Computed values

According to HSE06, PbGa2O5 in C2/c, no. 15 has an energy relative to competing phases of 71 meV/atom.

At the r²SCAN+rVV10 level, Ag2CdSiTe2Se2 in C2, no. 5 (remark: with spin-orbit coupling) shows an energy relative to competing phases of 61 meV/atom.

According to r²SCAN, MgMnAuTe6 in Pca21, no. 29 (remark: with spin-orbit coupling) has an energy relative to competing phases of 63 meV/atom.

According to r²SCAN, Ba2CaRuSb3 in P1, no. 1 has an energy relative to competing phases of 75 meV/atom, a crystal binding energy relative to isolated atoms of 3.83 eV per atom and a total DOS at the Fermi energy of 0.25 per eV per atom.

According to r²SCAN+U, Zn7Fe22O40 in P1, no. 1 has an energy relative to competing phases of 23 meV/atom.

According to r²SCAN+U, Mg11NiO12 in P4/mmm, no. 123 has an energy relative to competing phases of 0 meV/atom.

At the r²SCAN level, Ni3Ta7O20 in Cmmm, no. 65 shows an energy relative to competing phases of 60 meV/atom and a crystal binding energy relative to isolated atoms of 6.90 eV per atom.

At the r²SCAN+rVV10 level, BiWO4 in Cmcm (remark: with spin-orbit coupling) shows an energy relative to competing phases of 51 meV/atom.